Calculated properties

Task: estimate the r²SCAN+rVV10 result for KLa2CuS4 (space group Cmcm).
Answer: elastic constant (C11) 101 GPa, elastic constant (C12) 33.3 GPa, elastic constant (C13) 25.5 GPa, elastic constant (C22) 70.0 GPa, elastic constant (C23) 40.1 GPa and elastic constant (C33) 89.4 GPa

Task: estimate the r²SCAN+U result for CoVO3 (space group P-1).
Answer: elastic constant (C44) 66.9 GPa, elastic constant (C55) 61.2 GPa, elastic constant (C66) 98.0 GPa, elastic constant (C14) -5.6 GPa, elastic constant (C15) 15.0 GPa and elastic constant (C16) 0.6 GPa

Task: estimate the r²SCAN result for CuPd2O5 (space group No. 15).
Answer: elastic constant (C11) 319 GPa, elastic constant (C12) 166 GPa, elastic constant (C13) 126 GPa, elastic constant (C22) 327 GPa, elastic constant (C23) 124 GPa and elastic constant (C33) 265 GPa

Task: estimate the r²SCAN+U+rVV10 result for chromium tetrafluoride (CrF4) (space group No. 14).
Answer: elastic constant (C11) 45.8 GPa, elastic constant (C12) 14.7 GPa, elastic constant (C13) 23.8 GPa, elastic constant (C22) 77.4 GPa, elastic constant (C23) 41.9 GPa and elastic constant (C33) 84.4 GPa

Q: What does r²SCAN give for YScMgCo (space group No. 99)?
A: The elastic constant (C11) is 124 GPa, the elastic constant (C12) is 22.2 GPa, the elastic constant (C13) is 41.2 GPa, the elastic constant (C33) is 73.5 GPa, the elastic constant (C44) is 49.9 GPa and the elastic constant (C66) is 29.3 GPa.

Task: estimate the r²SCAN result for KYbSiS4 (space group P21).
Answer: elastic constant (C46) 0.0 GPa

Task: estimate the r²SCAN result for Pt9In2Bi (space group No. 123).
Answer: elastic constant (C11) 271 GPa, elastic constant (C12) 176 GPa, elastic constant (C13) 175 GPa, elastic constant (C33) 267 GPa, elastic constant (C44) 68.3 GPa and elastic constant (C66) 70.3 GPa

Q: What does r²SCAN give for NiSnTe (space group No. 31)?
A: The elastic constant (C44) is 67.4 GPa, the elastic constant (C55) is 57.6 GPa and the elastic constant (C66) is 38.1 GPa.

Task: estimate the r²SCAN result for Sc4BiSbSe2 (space group No. 10).
Answer: elastic constant (C46) 17.5 GPa

Task: estimate the r²SCAN+rVV10 result for Cu(O2)F3 (space group No. 10).
Answer: elastic constant (C44) 10.8 GPa, elastic constant (C55) 7.8 GPa, elastic constant (C66) 24.6 GPa, elastic constant (C15) -1.0 GPa, elastic constant (C25) -1.3 GPa and elastic constant (C35) 0.5 GPa

Task: estimate the r²SCAN result for SrPt2Al3 (space group No. 12).
Answer: elastic constant (C46) -1.3 GPa

Task: estimate the r²SCAN result for Zr2NiAl (space group No. 2).
Answer: elastic constant (C45) 2.7 GPa, elastic constant (C46) -2.2 GPa and elastic constant (C56) 0.6 GPa